| Crystal | Space group | System | Method | Remark | Surface ionisation energy [eV] |
|---|---|---|---|---|---|
| π-gadolinium borate(010) slab | C2/c | - | r2SCAN | - | 6.24 |
| delafossite RhAgO2(0001) slab | R-3m | top layer O, then Rh, from the bulk band edges | r2SCAN | - | 7.34 |
| BaGe2P2(001) slab | P4_2mc | top layer Ba, then 2 Ge, from the bulk band edges | HSE06 | - | 3.09 |
| MnLaN2(101) slab | Pmmn | top layer La, then MnN, from the bulk band edges | HSE06 | The ionisation energy lies outside the usual range, so it may be wrong | 2.09 |
| SmTlSe2(10-110) slab | R-3m | top layer Se, then TlSm, from the bulk band edges | HSE06 | 4f levels left out | 4.61 |
| defect chalcopyrite CdAl2S4 | I-4 | (100) surface | r2SCAN | - | 6.64 |
| TaY3O7(001) slab | Cmcm | top layer 2 O, then YTa, from the bulk band edges | HSE06 | - | 6.72 |
| FeLaN2(10-10) slab | P3_121 | top layer N, then LaFe, from the bulk band edges | HSE06 | - | 4.45 |
| TiGd2O5(001) slab | Pnma | top layer O, then Gd, from the bulk band edges | HSE06 | - | 6.62 |
| Bi4Au3La3(211) slab | I-43d | top layer Au, then Bi, from the bulk band edges | HSE06 | - | 4.71 |
| Zn2GeSiAs4(110) slab | I-4 | top layer ZnSiAs2, then ZnGeAs2, from the bulk band edges | r2SCAN | - | 5.17 |